Simulation summary

## Fe2V3P6O24Te (P1)
r2SCAN+U shifted to the HSE06 gap results
refractive index at long wavelengths: 1.89
electronic permittivity: 3.56
refractive index at 589 nm: 1.74
birefringence at long wavelengths: 0.034
birefringence at 589 nm: 0.331
onset of direct absorption at 1 per μm: 1.81 eV

## Mo4InGaC2 (P-6m2)
r²SCAN results
mean interband ε2 from 800 to 2500 nm: 34

## ZrTi$_{2}$NiIr$_{2}$Al$_{3}$ (Amm2, #38)
r²SCAN results
states at the Fermi level: 0.18 per eV per atom

## Zr$_{2}$Nb$_{3}$W (R-3m, #166)
r²SCAN results
states at the Fermi level: 1.53 per eV per atom

## CrTeI (Pmmn, #59)
r2SCAN+rVV10 results
density: 5.64 g/cm³
energy above competing phases: 15 meV/atom
cohesive energy: 3.10 eV/atom
states at Fermi level: 0.15 per eV per atom

## Nb on Si(111)
r2SCAN with HSE06 band edges results
electron barrier: 0.414 eV
hole barrier: 0.705 eV
expt.: Nb on Si: Schottky barrier for electrons = 0.6 eV (1e+15 carriers per cm³, n-type, no sputter cleaning before Nb deposition), Schottky barrier for holes = 0.41 eV (p-type Si)

## Sr$_{2}$Zn$_{3}$CdGe$_{2}$Si$_{2}$ (C2, #5)
SOGGA results
volume: 19.8 Å³ per atom

## Ba3Ga10GeO20 (C2/m)
r²SCAN results
bulk over shear modulus: 2.24
longitudinal sound speed: 5.94 km/s
transverse sound speed: 3.14 km/s
mean sound speed: 3.52 km/s
Debye temperature: 442 K
minimum lattice thermal conductivity: 1.2 W/(m K)

## Nb2MoSe4S2 (R3m)
r2SCAN+rVV10 results
mean Bader charge (Nb): 1.49 e
mean Bader charge (Mo): 1.37 e
mean Bader charge (Se): -0.74 e
mean Bader charge (S): -0.69 e

## La$_{2}$Co$_{3}$NiAs$_{4}$ (P-4m2, #115)
r2SCAN + spin-orbit coupling results
orbital moments (spins along c, Ni): 0.029 μB
orbital moments (spins along a, Ni): 0.010 μB

## Cu3Au-type HfIr$_{3}$
PET-OMAD-S (machine-learned potential) results
Poisson's ratio (Hill average): 0.266
longitudinal speed of sound in a polycrystal: 4.780 km/s
transverse speed of sound in a polycrystal: 2.699 km/s
elastic Debye temperature: 361.9 K

## Hg$_{2}$GeSiP$_{4}$ (I-4, #82)
r2SCAN + spin-orbit coupling results
remark: The undoped crystal's own electrons and holes change the coefficient by 10 μV/K or more up to 10¹⁸ per cm³ at 900 K, and the second set's often at heavier doping and lower temperature too. Those values hang on the gap, and on giving electrons and holes the same relaxation time. r2SCAN usually makes a gap too narrow. HSE06 gives these bands a gap of 1.43 eV
undoped Seebeck coefficient with scattering by density of states (600 K): -752 μV/K
undoped Seebeck coefficient with scattering by density of states (900 K): -510 μV/K